r2SCAN0 predicts that monoclinic silica (Cc, monoclinic) (biaxial ε∥ = -0.75%, (001) plane) has a calculated bandgap of 8.54 eV. Experiment gives unstrained SiO2 (phase not stated) a band gap of 9.0 eV (indirect).